At the a learned potential, Reuss's bound at 300 K, on a structure that the potential relaxed and DFT didn't level, Sr4LaRh6P6 [Im-3m] shows a Reuss bulk modulus at 300 K from a machine-learning interatomic potential of 112.8 GPa.
At the PBEsol level, ordered Mo₀.₅W₀.₅C [P6̄m2] shows a volume per atom of 10.2 Å3/atom.
At the r2SCAN level, Mo₂Cu₃Ga₈ [I4̄3d] shows a Fermi velocity (RMS average) of 3.84 10⁵ m/s.
According to PBEsol, Ca₃SiN [Pm3̄m] has a bulk resistivity at room temperature of 64.4 micro-ohm cm.